DFT results

At the r²SCAN level, Sc3GaO [Pm-3m] shows a C_V at 50 K of 22.0 J/(mol K), a C_V at 100 K of 60.5 J/(mol K), a C_V at 200 K of 96.0 J/(mol K), a C_V at 298 K of 109.5 J/(mol K), a C_V at 600 K of 120.5 J/(mol K) and a C_V at 1000 K of 123.0 J/(mol K).
According to r²SCAN+U, AgCoPO4 [P-1] has a C_V at 50 K of 30.8 J/(mol K), a C_V at 100 K of 63.0 J/(mol K), a C_V at 200 K of 102.2 J/(mol K), a C_V at 298 K of 124.6 J/(mol K), a C_V at 600 K of 155.4 J/(mol K) and a C_V at 1000 K of 166.6 J/(mol K).